Computed values

Calculations on the (11-1) face of MgPtAu2O4 (space group #10) (outermost layer 2 O, subsurface MgPtAu2) with DFT (r2SCAN) yield a calculated band gap energy at the crystal face of 0.00 eV.